Simulation summary

crystal & symmetry & case & theory & ZPL (h⁺ capture at q = 0) [eV] & reorganisation energy λ for hole capture by a centre of charge 0 [eV] & average phonon energy ⟨ħω⟩ for hole trapping at a defect of charge 0 [meV] & emission peak energy for radiative hole capture in charge state 0 [eV] \\
\hline
GaVO4 & Cmcm & V on Ga's site & r2SCAN with HSE06 band edges & 2.45 & 0.56 & 96 & 1.89 \\